Calculated properties

HSE06 run on Cr1 Cu3 in Pm-3m, no. 221 (remark: not the ground state) finished: cell volume V (4 atoms) = 52.94 Å³, volume per atom = 13.24 Å³